formula	symmetry	functional	dip position in the reflection spectrum [nm]	dip reflectance [%]
TiIrAl	P-62m, No. 189	r²SCAN	600	54
Th<sub>2</sub>SbN<sub>2</sub>	I4/mmm, No. 139	r²SCAN	660	15
Sc<sub>2</sub>MgZrC	P4/mmm, No. 123	r²SCAN	410	43
MgAg<sub>6</sub>In	P4/mmm, No. 123	r²SCAN	460	58
HfRuIrIn	F-43m, No. 216	r²SCAN	470	40
Ti4InC3	P63/mmc	r²SCAN	450	45
La<sub>5</sub>Au<sub>4</sub>Ga	P4/mmm, No. 123	r²SCAN	690	59
La<sub>2</sub>IrAgC	P4/mmm, No. 123	r²SCAN	560	45